1. K6S2HCl [C2]: PET-OMat-S (machine-learned potential) cell volume 783.1 Å³, number of formula units Z 2
2. K2RbScCl6 [Fm-3m]: DFT (r2SCAN) cell volume (Z = 4) 1344 Å³
3. La3AgZn2 [P4/mmm]: DFT (r2SCAN) cell volume 161.1 Å³, number of atoms in the cell 6
4. SnSi2CGe2 [Imm2]: DFT (r2SCAN) cell volume 230.6 Å³, number of atoms in the cell 12
5. AlSb2AsTe5 [P3m1]: DFT (LDA) cell volume 254.0 Å³, number of atoms in the cell 9
6. La3Ti2N5 [I4/mmm]: DFT (r2SCAN) cell volume 304.6 Å³, number of atoms in the cell 20
7. Y4As3N [Pm-3m]: vdW-DF2 cell volume (8 atoms) 191.8 Å³
8. HfFeCoGa [F-43m]: mBEEF cell volume (16 atoms) 208.0 Å³, volume per atom 13.00 Å³
9. Zr2NiGe2 [C2/m]: DFT (LDA) cell volume (20 atoms) 321.8 Å³
10. CsCl-type CsI [Pm-3m]: DFT (PBE) cell volume 101.7 Å³, number of formula units Z 1
11. BaCdAu2As2 [P-3m1]: PET-OMat-S (machine-learned potential) cell volume (Z = 1) 144.4 Å³
12. NiAg6Al2 [I4/mmm]: DFT (r2SCAN) cell volume 283.5 Å³, number of formula units Z 2, volume per atom 15.75 Å³
13. InB [C2/m]: DFT (r2SCAN) cell volume (Z = 72) 2520 Å³, volume per atom 17.50 Å³
14. LiVPtZn [F-43m]: DFT (r2SCAN) cell volume 213.6 Å³, number of formula units Z 4, volume per atom 13.35 Å³
15. TaNbP2 [Imm2]: DFT (PBEsol) cell volume (8 atoms) 124.0 Å³
16. CdZn4S4Te [R3m]: DFT (r2SCAN) cell volume (hexagonal axes) 672.7 Å³, number of formula units Z 3
17. Ti2HfCN2 [Immm]: DFT (PBEsol) cell volume (Z = 2) 123.4 Å³
18. Mg2Zn3S4Se [Imm2]: hybrid DFT (HSE06) cell volume 433.5 Å³, number of atoms in the cell 20
19. Pb3Bi2Si3O12 [P2_1]: DFT (r2SCAN) cell volume 598.4 Å³, number of formula units Z 2, volume per atom 14.96 Å³
20. TaTiZn4 [Pmmm]: hybrid DFT (HSE06) cell volume (6 atoms) 91.53 Å³
21. BaPtSi [P2_13]: DFT (r2SCAN) cell volume 297.7 Å³, number of atoms in the cell 12
22. Sc3GaN4 [C2/m]: TM cell volume 176.2 Å³, number of atoms in the cell 16, volume per atom 11.01 Å³
23. VTa2NbN4 [P3m1]: DFT (LDA) cell volume 96.17 Å³, number of atoms in the cell 8, volume per atom 12.02 Å³
24. ZnGe3Si4As2 [I-4m2]: DFT (r2SCAN) cell volume 427.8 Å³, number of atoms in the cell 20, volume per atom 21.39 Å³